First-principles data

## Na3AcBi2Se6 (space group C2/m)
r2SCAN+rVV10 results
magnetic moment: 0.00 μB per formula unit

## K2BaI4 (space group Pbam)
r2SCAN+rVV10 results
magnetic moment: 0.00 μB per formula unit

## LaMg3Ag (space group Pnma)
r2SCAN meta-GGA results
magnetic moment: 0.00 μB per formula unit

## Fe2ZnSi (space group P4/mmm)
PBEsol+SOC results
remark: another spin order may be lower
magnetic moment: 1.35 μB per formula unit

## Zr2Ga (space group I4/mcm)
BLYP results
magnetic moment: 0.00 μB per formula unit

## PtV2Se7 (space group C2/m)
r2SCAN+rVV10 results
magnetic moment: 0.00 μB per formula unit

## MnCo3 (space group P6_3/mmc)
r2SCAN meta-GGA results
magnetic moment: 8.77 μB per formula unit

## Cu2NiSiTe4 (space group I-42m)
HSE06 hybrid DFT results
remark: the magnetic order is undecided
magnetic moment: 0.00 μB per formula unit

## filled skutterudite LaFe4Sb12
PBE+D3 results
magnetic moment: 0.94 μB per formula unit

## ScFe (space group C2/m)
r2SCAN meta-GGA results
remark: the magnetic order is undecided
magnetic moment: 1.7 μB per formula unit

## KZnH3 (space group R3m)
r2SCAN meta-GGA results
magnetic moment: 0.00 μB per formula unit

## AgZnInTe3 (space group I-42d)
r2SCAN+rVV10 results
magnetic moment: 0.00 μB per formula unit